At the DFT-r2SCAN level, orthorhombic Co1 Ni3 (Pmm2) shows an absorptive part ε2 of the interband dielectric function averaged from 800 to 2500 nm of 38.

According to DFT-r2SCAN, tetragonal Ge2 La1 Ni1 Pd1 (I-4m2) has an absorptive part ε2 of the interband dielectric function averaged from 800 to 2500 nm of 21.

At the DFT-r2SCAN level, hexagonal C2 Ge1 In1 Ti4 (P-6m2) shows an absorptive part ε2 of the interband dielectric function averaged from 800 to 2500 nm of 30.

According to DFT-r2SCAN, hexagonal Ni2 Si1 Ti1 (P6_3/mmc) has an absorptive part ε2 of the interband dielectric function averaged from 800 to 2500 nm of 21.

According to DFT-r2SCAN, monoclinic Au2 Cs2 Na1 (C2/c) has an absorptive part ε2 of the interband dielectric function averaged from 800 to 2500 nm of 9.1.

According to DFT-r2SCAN, tetragonal Al4 Rh5 Sc1 (P4/mmm) has an absorptive part ε2 of the interband dielectric function averaged from 800 to 2500 nm of 29.

At the DFT-r2SCAN level, tetragonal Al11 Ti4 Zn1 (P4mm) shows an absorptive part ε2 of the interband dielectric function averaged from 800 to 2500 nm of 30.

According to DFT-r2SCAN, hexagonal C2 Ge1 P1 Ta4 (P-6m2) has an absorptive part ε2 of the interband dielectric function averaged from 800 to 2500 nm of 35.

At the r2SCAN+rVV10 level, monoclinic Ag5 Au1 Te4 (C2/m) shows an absorptive part ε2 of the interband dielectric function averaged from 800 to 2500 nm of 12.

According to DFT-r2SCAN, orthorhombic La1 Pt10 Sr1 (Pmmm) has an absorptive part ε2 of the interband dielectric function averaged from 800 to 2500 nm of 45.

According to DFT-r2SCAN, NbW4Mo3 (Pmmm) has an absorptive part ε2 of the interband dielectric function averaged from 800 to 2500 nm of 29.

At the DFT-r2SCAN level, LaNbRuGe2 (I-4m2) shows an absorptive part ε2 of the interband dielectric function averaged from 800 to 2500 nm of 29.

At the DFT-r2SCAN level, monoclinic C1 N2 V8 (C2/m) shows an absorptive part ε2 of the interband dielectric function averaged from 800 to 2500 nm of 49.

According to DFT-r2SCAN, tetragonal Mo1 Nb1 Pd1 Ti1 (P4mm) has an absorptive part ε2 of the interband dielectric function averaged from 800 to 2500 nm of 45.

According to r2SCAN+rVV10, LaSiBi (Cmcm) has an absorptive part ε2 of the interband dielectric function averaged from 800 to 2500 nm of 28.

At the DFT-r2SCAN level, tetragonal Ba2 Mg1 Sn7 (P-4m2) shows an absorptive part ε2 of the interband dielectric function averaged from 800 to 2500 nm of 37.

At the DFT-r2SCAN level, tetragonal In5 Ir1 Na1 (P4/mmm) shows an absorptive part ε2 of the interband dielectric function averaged from 800 to 2500 nm of 37.

At the DFT-r2SCAN level, hexagonal Hf1 Ni6 Ta1 (P-6m2) shows an absorptive part ε2 of the interband dielectric function averaged from 800 to 2500 nm of 29.

According to DFT-r2SCAN, triclinic B3 C4 Tm4 (P-1) has an absorptive part ε2 of the interband dielectric function averaged from 800 to 2500 nm of 8.0.

At the DFT-r2SCAN level, tetragonal Al5 Ca2 Ga3 (P-4m2) shows an absorptive part ε2 of the interband dielectric function averaged from 800 to 2500 nm of 20.

At the DFT-r2SCAN level, orthorhombic Al2 Cu2 Ga1 (Pmmn) shows an absorptive part ε2 of the interband dielectric function averaged from 800 to 2500 nm of 29.

According to DFT-r2SCAN, monoclinic Ag1 Au6 Cu2 (C2/m) has an absorptive part ε2 of the interband dielectric function averaged from 800 to 2500 nm of 13.

At the DFT-r2SCAN level, tetragonal Cd1 Ge2 Yb2 (P4/mbm) shows an absorptive part ε2 of the interband dielectric function averaged from 800 to 2500 nm of 28.

According to r2SCAN+rVV10, TaSe5 (Cmcm) has an absorptive part ε2 of the interband dielectric function averaged from 800 to 2500 nm of 21.